First-principles data

Within r2SCAN, stannite copper cadmium germanium selenide (I-42m, #121) is found to have a unit cell volume of 369.9 Å³ and a number of atoms in the cell of 16.
Mn2NbSi (Fm-3m) was studied in r2SCAN, where its unit cell volume (Z = 4) equals 198.6 Å³ and its volume per atom equals 12.41 Å³.
FePtMn2 (F-43m) was studied in PBEsol, where its unit cell volume (Z = 4) equals 201.9 Å³.
Within r2SCAN, tetragonal Zr3Sc3Ru2Pd4 (I4/mmm, #139) is found to have a unit cell volume of 426.2 Å³, a number of atoms in the cell of 24 and a volume per atom of 17.76 Å³.
Within PBEsol, Zr2WSi2 (P4/mbm) is found to have a unit cell volume of 166.8 Å³ and a number of formula units Z of 2.
Within r2SCAN+D3(BJ), TaNb3S8 (R3m) is found to have a unit cell volume (hexagonal axes) of 701.2 Å³ and a number of formula units Z of 3.
Cs3SbS4 (Cmc21) was studied in r2SCAN+rVV10, where its unit cell volume equals 1164 Å³ and its number of atoms in the cell equals 32.
Within r2SCAN+rVV10, rhombohedral Pb3EuCl8 (R-3m, #166) is found to have a unit cell volume (hexagonal axes, Z = 3) of 1079 Å³.
Within PBEsol, Sc3CoC4 (Immm) is found to have a unit cell volume of 172.3 Å³, a number of atoms in the cell of 16 and a volume per atom of 10.77 Å³.
monoclinic Li2Ca3NiO6 (C2/m, #12) was studied in r2SCAN, where its unit cell volume equals 260.6 Å³ and its number of formula units Z equals 2.
triclinic Pd7Au4Hg (P-1, #2) was studied in r2SCAN, where its unit cell volume (Z = 1) equals 193.9 Å³.
CsNbCl3 (P63/mmc) was studied in r2SCAN, where its unit cell volume equals 284.1 Å³ and its number of atoms in the cell equals 10.
orthorhombic Co4Pt (Immm, #71) was studied in EAM (force field), where its unit cell volume (10 atoms) equals 117.6 Å³.
Within r2SCAN, trigonal TiNb2Si2C5 (P3m1, #156) is found to have a unit cell volume (Z = 1) of 124.1 Å³ and a volume per atom of 12.41 Å³.
tetragonal CSi9 (I-4, #82) was studied in SevenNet-0 (machine-learned potential), where its unit cell volume (Z = 2) equals 361.1 Å³.
double perovskite cesium sodium yttrium chloride was studied in PBE, where its unit cell volume (Z = 4) equals 1296 Å³.
Within SevenNet-0 (machine-learned potential), Pb2SiO4 (Pnma) is found to have a unit cell volume of 453.7 Å³ and a number of atoms in the cell of 28.
monoclinic SbAsNb2O8 (Pm, #6) was studied in MACE-MPA-0+D3(BJ) (machine-learned potential), where its unit cell volume equals 186.3 Å³ and its number of atoms in the cell equals 12.
Within HSE06, HfTi2O5 (P21/c) is found to have a unit cell volume (64 atoms) of 689.3 Å³.
Within r2SCAN+U, tetragonal CsBa2Cr2F11 (I4/mmm, #139) is found to have a unit cell volume (Z = 2) of 551.4 Å³.
Within r2SCAN, tetragonal Mg31Zn8RuO40 (P4/m, #83) is found to have a unit cell volume of 753.6 Å³ and a number of formula units Z of 1.
Within HSE06, ZrTe (P-6m2) is found to have a unit cell volume of 47.44 Å³ and a number of atoms in the cell of 2.
tetragonal Cs2Ca2PAs (P4mm, #99) was studied in optPBE-vdW, where its unit cell volume equals 217.4 Å³ and its number of formula units Z equals 1.
cubic zirconium(IV) sulfide (Fm-3m, #225) was studied in PW91, where its unit cell volume (Z = 4) equals 245.8 Å³ and its volume per atom equals 20.48 Å³.